Calculations on electrons in Zn$_{2}$GeSiAs$_{4}$ [I$\bar{4}$] with r2SCAN with spin–orbit coupling (remark: The undoped crystal's own electrons and holes change the coefficient by 10 μV/K or more up to 10¹⁸ per cm³ at 900 K, and the second set's often at heavier doping and lower temperature too. Those values hang on the gap, and on giving electrons and holes the same relaxation time. r2SCAN usually makes a gap too narrow. HSE06 gives these bands a gap of 1.34 eV) yield a maximum S²σ/τ at 300 K of 7.6 ×10¹⁰ W/(m K² s), a maximum S²σ/τ at 600 K of 27 ×10¹⁰ W/(m K² s) and a maximum S²σ/τ at 900 K of 52 ×10¹⁰ W/(m K² s).
Calculations on electrons in β-TaON [P21/c] with r2SCAN with spin–orbit coupling yield a maximum S²σ/τ at 300 K of 5.7 ×10¹⁰ W/(m K² s), a maximum S²σ/τ at 600 K of 19 ×10¹⁰ W/(m K² s) and a maximum S²σ/τ at 900 K of 34 ×10¹⁰ W/(m K² s).
Calculations on holes in CLYC (Cs$_{2}$LiYCl$_{6}$) with r2SCAN with spin–orbit coupling yield a maximum S²σ/τ at 300 K of 27 ×10¹⁰ W/(m K² s), a maximum S²σ/τ at 600 K of 43 ×10¹⁰ W/(m K² s) and a maximum S²σ/τ at 900 K of 50 ×10¹⁰ W/(m K² s).
With HSE06 with spin–orbit coupling, we obtain for electrons in La2Si2O7 [C2/m] a peak thermoelectric power factor per relaxation time at 300 K for a thermopower magnitude of 100 μV/K or more of 3.2 ×10¹⁰ W/(m K² s) and a peak thermoelectric power factor per relaxation time at 600 K for a thermopower magnitude of 100 μV/K or more of 8.5 ×10¹⁰ W/(m K² s).
Calculations on electrons in KAs$_{4}$O$_{6}$I [P6/mmm] with r2SCAN with spin–orbit coupling yield a maximum S²σ/τ at 300 K of 9.8 ×10¹⁰ W/(m K² s), a maximum S²σ/τ at 600 K of 30 ×10¹⁰ W/(m K² s) and a maximum S²σ/τ at 900 K of 52 ×10¹⁰ W/(m K² s).
With r2SCAN with spin–orbit coupling, we obtain for holes in BaV$_{2}$O$_{6}$ [C222] a maximum S²σ/τ at 300 K of 7.1 ×10¹⁰ W/(m K² s), a maximum S²σ/τ at 600 K of 8.5 ×10¹⁰ W/(m K² s) and a maximum S²σ/τ at 900 K of 8.4 ×10¹⁰ W/(m K² s).
With HSE06 with spin–orbit coupling, we obtain for electrons in Zn$_{2}$Ni$_{3}$O$_{8}$ [C2/m] a maximum S²σ/τ at 300 K of 21 ×10¹⁰ W/(m K² s), a maximum S²σ/τ at 600 K of 44 ×10¹⁰ W/(m K² s) and a maximum S²σ/τ at 900 K of 54 ×10¹⁰ W/(m K² s).
With r2SCAN with spin–orbit coupling, we obtain for electrons in Ag2SeF6 [C2/m] a maximum S²σ/τ at 300 K of 15 ×10¹⁰ W/(m K² s), a maximum S²σ/τ at 600 K of 36 ×10¹⁰ W/(m K² s) and a maximum S²σ/τ at 900 K of 47 ×10¹⁰ W/(m K² s).
Calculations on holes in Sn3O4 [Pbam] with HSE06 with spin–orbit coupling yield a maximum S²σ/τ at 300 K of 7.9 ×10¹⁰ W/(m K² s), a maximum S²σ/τ at 600 K of 19 ×10¹⁰ W/(m K² s) and a maximum S²σ/τ at 900 K of 27 ×10¹⁰ W/(m K² s).
Calculations on holes in K$_{2}$ZnBr$_{4}$ [P2$_{1}$] with HSE06 with spin–orbit coupling yield a maximum S²σ/τ at 300 K of 7.7 ×10¹⁰ W/(m K² s), a maximum S²σ/τ at 600 K of 17 ×10¹⁰ W/(m K² s) and a maximum S²σ/τ at 900 K of 21 ×10¹⁰ W/(m K² s).
With r2SCAN with spin–orbit coupling, we obtain for holes in Zn$_{2}$Ge$_{2}$AsP$_{3}$ [C2] a maximum S²σ/τ at 300 K of 13 ×10¹⁰ W/(m K² s), a maximum S²σ/τ at 600 K of 40 ×10¹⁰ W/(m K² s) and a maximum S²σ/τ at 900 K of 73 ×10¹⁰ W/(m K² s).
Calculations on holes in Hg2ZnTe3 [Cc] with HSE06 with spin–orbit coupling yield a maximum S²σ/τ at 300 K of 4.7 ×10¹⁰ W/(m K² s), a maximum S²σ/τ at 600 K of 14 ×10¹⁰ W/(m K² s) and a maximum S²σ/τ at 900 K of 26 ×10¹⁰ W/(m K² s).
Calculations on electrons in Ge$_{2}$ON$_{2}$ [Cmc2$_{1}$] with HSE06 with spin–orbit coupling yield a maximum S²σ/τ at 300 K of 2.4 ×10¹⁰ W/(m K² s), a maximum S²σ/τ at 600 K of 6.6 ×10¹⁰ W/(m K² s) and a maximum S²σ/τ at 900 K of 12 ×10¹⁰ W/(m K² s).
With HSE06 with spin–orbit coupling, we obtain for holes in IrGeP [Pmn2$_{1}$] a maximum S²σ/τ at 300 K of 26 ×10¹⁰ W/(m K² s), a maximum S²σ/τ at 600 K of 80 ×10¹⁰ W/(m K² s) and a maximum S²σ/τ at 900 K of 130 ×10¹⁰ W/(m K² s).
Calculations on holes in MoCr$_{2}$Si$_{6}$ [C222] with HSE06 with spin–orbit coupling yield a maximum S²σ/τ at 300 K of 8.6 ×10¹⁰ W/(m K² s), a maximum S²σ/τ at 600 K of 30 ×10¹⁰ W/(m K² s) and a maximum S²σ/τ at 900 K of 51 ×10¹⁰ W/(m K² s).
With r2SCAN with spin–orbit coupling, we obtain for electrons in Ba2MgP2 [Ibam] (remark: The undoped crystal's own electrons and holes change the coefficient by 10 μV/K or more up to 10¹⁸ per cm³ at 900 K, and the second set's often at heavier doping and lower temperature too. Those values hang on the gap, and on giving electrons and holes the same relaxation time. r2SCAN usually makes a gap too narrow. HSE06 gives these bands a gap of 1.27 eV) a maximum S²σ/τ at 300 K of 6.3 ×10¹⁰ W/(m K² s), a maximum S²σ/τ at 600 K of 21 ×10¹⁰ W/(m K² s) and a maximum S²σ/τ at 900 K of 38 ×10¹⁰ W/(m K² s).
Calculations on holes in SrMgO$_{2}$ [Pnma] with r2SCAN with spin–orbit coupling yield a maximum S²σ/τ at 300 K of 21 ×10¹⁰ W/(m K² s), a maximum S²σ/τ at 600 K of 35 ×10¹⁰ W/(m K² s) and a maximum S²σ/τ at 900 K of 40 ×10¹⁰ W/(m K² s).
With r2SCAN with spin–orbit coupling, we obtain for electrons in Mg$_{6}$HfS$_{8}$ [Fm$\bar{3}$m] a maximum S²σ/τ at 300 K of 26 ×10¹⁰ W/(m K² s), a maximum S²σ/τ at 600 K of 44 ×10¹⁰ W/(m K² s) and a maximum S²σ/τ at 900 K of 53 ×10¹⁰ W/(m K² s).
Calculations on holes in Ba$_{2}$TeSe [R$\bar{3}$m] with HSE06 with spin–orbit coupling yield a maximum S²σ/τ at 300 K of 5.5 ×10¹⁰ W/(m K² s), a maximum S²σ/τ at 600 K of 20 ×10¹⁰ W/(m K² s) and a maximum S²σ/τ at 900 K of 36 ×10¹⁰ W/(m K² s).
Calculations on holes in double perovskite Ba$_{2}$MgMoO$_{6}$ with r2SCAN with spin–orbit coupling yield a maximum S²σ/τ at 300 K of 36 ×10¹⁰ W/(m K² s), a maximum S²σ/τ at 600 K of 62 ×10¹⁰ W/(m K² s) and a maximum S²σ/τ at 900 K of 73 ×10¹⁰ W/(m K² s).
With HSE06 with spin–orbit coupling, we obtain for holes in NaBa$_{3}$TaO$_{6}$ [R$\bar{3}$c] (remark: The holes are so heavy that they may hop rather than move in bands, which the calculation assumes) a maximum S²σ/τ at 300 K of 14 ×10¹⁰ W/(m K² s), a maximum S²σ/τ at 600 K of 15 ×10¹⁰ W/(m K² s) and a maximum S²σ/τ at 900 K of 14 ×10¹⁰ W/(m K² s).
Calculations on electrons in Al2Te5 [C2/m] with HSE06 with spin–orbit coupling yield a maximum S²σ/τ at 300 K of 5.7 ×10¹⁰ W/(m K² s), a maximum S²σ/τ at 600 K of 19 ×10¹⁰ W/(m K² s) and a maximum S²σ/τ at 900 K of 37 ×10¹⁰ W/(m K² s).
With HSE06 with spin–orbit coupling, we obtain for holes in BeCN$_{2}$ [I$\bar{4}$m2] a maximum S²σ/τ at 300 K of 19 ×10¹⁰ W/(m K² s), a maximum S²σ/τ at 600 K of 47 ×10¹⁰ W/(m K² s) and a maximum S²σ/τ at 900 K of 80 ×10¹⁰ W/(m K² s).
With r2SCAN with spin–orbit coupling, we obtain for holes in LaMgSn$_{2}$ [I$\bar{4}$2m] (remark: The undoped crystal's own electrons and holes change the coefficient by 10 μV/K or more up to 10²¹ per cm³ at 300 K, up to 10²¹ at 600 K and up to 10²¹ at 900 K, and the second set's often at heavier doping and lower temperature too. Those values hang on the overlap, and on giving electrons and holes the same relaxation time. r2SCAN can close a real gap. HSE06 gives these bands no gap) a maximum S²σ/τ at 300 K of 1.4 ×10¹⁰ W/(m K² s), a maximum S²σ/τ at 600 K of 4.4 ×10¹⁰ W/(m K² s) and a maximum S²σ/τ at 900 K of 6.2 ×10¹⁰ W/(m K² s).
With r2SCAN with spin–orbit coupling, we obtain for holes in MgGaAlTe$_{2}$Se$_{2}$ [P1] a maximum S²σ/τ at 300 K of 15 ×10¹⁰ W/(m K² s), a maximum S²σ/τ at 600 K of 30 ×10¹⁰ W/(m K² s) and a maximum S²σ/τ at 900 K of 37 ×10¹⁰ W/(m K² s).
Calculations on electrons in ZnIn$_{2}$SnAs$_{4}$ [I$\bar{4}$2m] with r2SCAN with spin–orbit coupling (remark: The undoped crystal's own electrons and holes change the coefficient by 10 μV/K or more up to 10¹⁸ per cm³ at 600 K and up to 10¹⁸ at 900 K, and the second set's often at heavier doping and lower temperature too. Those values hang on the gap, and on giving electrons and holes the same relaxation time. r2SCAN usually makes a gap too narrow. HSE06 gives these bands a gap of 0.49 eV) yield a peak thermoelectric power factor per relaxation time at 600 K for a thermopower magnitude of 100 μV/K or more of 1.5 ×10¹⁰ W/(m K² s) and a peak thermoelectric power factor per relaxation time at 900 K for a thermopower magnitude of 100 μV/K or more of 3.4 ×10¹⁰ W/(m K² s).
With HSE06 with spin–orbit coupling, we obtain for holes in Ba$_{3}$Sc$_{2}$O$_{5}$S [P4/mmm] a maximum S²σ/τ at 300 K of 8.2 ×10¹⁰ W/(m K² s), a maximum S²σ/τ at 600 K of 23 ×10¹⁰ W/(m K² s) and a maximum S²σ/τ at 900 K of 34 ×10¹⁰ W/(m K² s).
Calculations on electrons in PrPt3B [P4mm] with HSE06 yield a maximum S²σ/τ at 300 K of 0.086 ×10¹⁰ W/(m K² s), a maximum S²σ/τ at 600 K of 0.40 ×10¹⁰ W/(m K² s) and a maximum S²σ/τ at 900 K of 0.69 ×10¹⁰ W/(m K² s).
Calculations on holes in HgZnS$_{2}$ [P$\bar{4}$m2] with r2SCAN with spin–orbit coupling (remark: The undoped crystal's own electrons and holes change the coefficient by 10 μV/K or more up to 10¹⁸ per cm³ at 900 K, and the second set's often at heavier doping and lower temperature too. Those values hang on the gap, and on giving electrons and holes the same relaxation time. r2SCAN usually makes a gap too narrow. HSE06 gives these bands a gap of 1.54 eV) yield a maximum S²σ/τ at 300 K of 8.4 ×10¹⁰ W/(m K² s), a maximum S²σ/τ at 600 K of 31 ×10¹⁰ W/(m K² s) and a maximum S²σ/τ at 900 K of 61 ×10¹⁰ W/(m K² s).
With HSE06 with spin–orbit coupling, we obtain for holes in Ba$_{2}$SrSc$_{2}$O$_{6}$ [I4/mmm] a maximum S²σ/τ at 300 K of 5.7 ×10¹⁰ W/(m K² s), a maximum S²σ/τ at 600 K of 14 ×10¹⁰ W/(m K² s) and a maximum S²σ/τ at 900 K of 28 ×10¹⁰ W/(m K² s).
With r2SCAN with spin–orbit coupling, we obtain for holes in La$_{3}$Cu$_{3}$Sb$_{4}$ [I$\bar{4}$3d] (remark: The undoped crystal's own electrons and holes change the coefficient by 10 μV/K or more up to 10¹⁹ per cm³ at 600 K and up to 10²⁰ at 900 K, and the second set's often at heavier doping and lower temperature too. Those values, of which some even have their sign reversed, hang on the gap, and on giving electrons and holes the same relaxation time. r2SCAN usually makes a gap too narrow. HSE06 gives these bands a gap of 0.40 eV) a maximum S²σ/τ at 300 K of 8.8 ×10¹⁰ W/(m K² s), a maximum S²σ/τ at 600 K of 21 ×10¹⁰ W/(m K² s) and a maximum S²σ/τ at 900 K of 33 ×10¹⁰ W/(m K² s).
Calculations on electrons in LiAuF$_{6}$ [R$\bar{3}$] with r2SCAN with spin–orbit coupling (remark: The electrons are so heavy that they may hop rather than move in bands, which the calculation assumes) yield a maximum S²σ/τ at 300 K of 18 ×10¹⁰ W/(m K² s), a maximum S²σ/τ at 600 K of 15 ×10¹⁰ W/(m K² s) and a maximum S²σ/τ at 900 K of 12 ×10¹⁰ W/(m K² s).